r²SCAN+DMFT at 600 K with a fixed double counting predicts that Lu₂MnCo₂ [Immm, orthorhombic] has a resistivity change with the assumed scattering rate scaled by 0.1 of 13 %, a paramagnetic-state power factor at 600 K from dynamical mean-field theory of 0.0 μW/(cm K²) and a κ_e(600 K) from paramagnetic DMFT of 10.7 W/m-K.

r²SCAN+rVV10 predicts that C₈H₁₀Cl₃PTi [P1̄, triclinic] has a DOS-weighted average of E − E_VBM over occupied Cl 3p states of -2.47 eV.

r²SCAN+rVV10 gives tetragonal AgI [P4/nmm] a mean Ag Bader volume of 21.5 Å^3 and a mean I Bader volume of 40.7 Å^3.

r²SCAN gives CaYAuIn [P4mm, tetragonal] a free-carrier plasma frequency of 4.49 eV, an rms electron group velocity at E_F of 6.17 ×10⁵ m/s, a λ × ρ_0 of 16.2 ×10⁻¹⁶ Ω m², a minimum unscreened plasma frequency of 3.89 eV, a largest principal value of ω_p of 4.76 eV and a ρλ along the most favorable axis of 14.1 ×10⁻¹⁶ Ω m².

r²SCAN+rVV10 shifted to the HSE06 gap predicts that KCdGeAs₂ [P1̄, triclinic] has a computed absorption onset relative to the band gap of 0.28 eV, a threshold energy for direct absorption of 10 per micrometer of 2.08 eV, a direct absorption coefficient at 589 nm of 11 per μm and an ideal solar cell efficiency η (thickness L = 0.5 μm, direct absorption) of 23.9 %.

r²SCAN+rVV10 predicts that YCI [C2/m, monoclinic] has an EFG tensor eigenvalue V_zz for Y of -6.66 ×10²¹ V/m², a (V_xx − V_yy)/V_zz at the Y site of 0.25, an EFG tensor eigenvalue V_zz for C of -4.98 ×10²¹ V/m², a (V_xx − V_yy)/V_zz at the C site of 0.16, an EFG tensor eigenvalue V_zz for I of 8.25 ×10²¹ V/m² and a (V_xx − V_yy)/V_zz at the I site of 0.30.

r²SCAN+rVV10 gives the (101̄1) AlB2-type magnesium diboride surface (12.7-Å-thick slab) a mean density of states in a window of roughly ±0.2 eV centred on E_F of 0.224 states/eV per atom.

HSE predicts that a random alloy of Al0.754Ga0.246P [F-43m] has a computed E_gap with SO coupling of 2.26 eV and a computed bowing constant of the band gap of 0.06 eV.

HSE06 + SOC predicts that positive charge carriers (holes) in LaYO₂Te [I4mm, tetragonal] has a Seebeck coefficient at 300 K and a carrier concentration of 1e+18 cm⁻³ of 644 μV/K, a Seebeck coefficient at 300 K and a carrier concentration of 1e+19 cm⁻³ of 446 μV/K, a Seebeck coefficient at 300 K and a carrier concentration of 1e+20 cm⁻³ of 253 μV/K and a Seebeck coefficient at 300 K and a carrier concentration of 1e+21 cm⁻³ of 84 μV/K.

r²SCAN + SOC gives positive charge carriers (holes) in GeAsSe [Pnna, orthorhombic] a maximum S²σ/τ at 300 K of 17 ×10¹⁰ W/(m K² s), a maximum S²σ/τ at 600 K of 22 ×10¹⁰ W/(m K² s) and a maximum S²σ/τ at 900 K of 24 ×10¹⁰ W/(m K² s).

r²SCAN predicts that Ni3Sn-type Ti₃In has a phonon energy at 50% accumulation of the 77 K electrical resistivity of 17 meV.

r²SCAN predicts that Ta₂Ru₅P [Pbam, orthorhombic] has a density of states at the Fermi level of 0.33 per eV per atom.

r²SCAN+rVV10 gives Ra₃Sc₂S₆ [I4/mmm, tetragonal] a m_e* in the ab plane of 0.67 m0.

HSE06 + SOC predicts that n-type carriers in CsB₉H₁₄ (cesium tetradecahydrononaborate) [P1̄, triclinic] has a Seebeck coefficient at 900 K and a carrier concentration of 1e+18 cm⁻³ of -748 μV/K, a Seebeck coefficient at 900 K and a carrier concentration of 1e+19 cm⁻³ of -550 μV/K, a Seebeck coefficient at 900 K and a carrier concentration of 1e+20 cm⁻³ of -351 μV/K and a Seebeck coefficient at 900 K and a carrier concentration of 1e+21 cm⁻³ of -147 μV/K.

r²SCAN and HSE06 predicts that fluorite neptunium(IV) oxide has a frequency ω of the strongest infrared-active mode of 299 1/cm, an I_IR of the strongest band of 3053 km/mol, a total IR intensity of 3053 km/mol and a highest polar LO phonon frequency of 584 1/cm. In experiments on NpO2 (Fm-3m), the zone-centre LO phonon is 568 cm⁻¹ (1LO Raman band, Raman spectroscopy).

r²SCAN gives PdPt₂Te₄ [C2/m, monoclinic] a nearest-neighbour bond length d(Pt–Te) of 2.70 angstrom and a nearest-neighbour bond length d(Pd–Te) of 2.79 angstrom.